[r²SCAN] La₄GeAsSe₂ (No. 10): near-Fermi-level density of states (DOS, window half-width ≈ 0.2 eV) = 0.277 states/eV per atom
[PBEsol+SOC] Ni₂PtFe₆ (No. 164): near-Fermi-level density of states (DOS, window half-width ≈ 0.2 eV) = 1.026 states/eV per atom, largest local magnetic moment (spin contribution) = 2.623 μB, magnitude of the largest atomic orbital magnetic moment = 0.083 μB